## tetragonal LaPt2Ga2 intermetallic in I4/mmm, No. 139
r²SCAN results
ħω_p (intraband, unscreened): 5.67 eV
smallest principal value of unscreened ħω_p: 3.81 eV
lowest-energy plasmon: 13.42 eV
plasmonic quality factor −ε1/ε2 at 633 nm: 0.46
solar energy absorption of an opaque layer: 36 %
fraction of daylight transmitted by a 10-nm-thick film: 39 %

## AuZn3Ga in P21
r²SCAN results
ħω_p (intraband, unscreened): 6.79 eV
smallest principal value of unscreened ħω_p: 6.07 eV
lowest-energy plasmon: 13.13 eV
plasmonic quality factor −ε1/ε2 at 633 nm: 0.66
solar energy absorption of an opaque layer: 23 %
fraction of daylight transmitted by a 10-nm-thick film: 12 %

## orthorhombic calcium silver gold germanide Ca3AgAu6Ge4 in Imm2, No. 44
r²SCAN results
ħω_p (intraband, unscreened): 3.66 eV
smallest principal value of unscreened ħω_p: 2.85 eV
lowest-energy plasmon: 12.55 eV
plasmonic quality factor −ε1/ε2 at 633 nm: 0.08
solar energy absorption of an opaque layer: 43 %
fraction of daylight transmitted by a 10-nm-thick film: 24 %

## orthorhombic yttrium bismuth phosphide Y4Bi3P in Cmmm, No. 65
r2SCAN+rVV10 results
ħω_p (intraband, unscreened): 2.09 eV
smallest principal value of unscreened ħω_p: 1.96 eV
lowest-energy plasmon: 15.00 eV
solar energy absorption of an opaque layer: 60 %
fraction of daylight transmitted by a 10-nm-thick film: 40 %
energy width ΔE of the hyperbolic window: 0.00 eV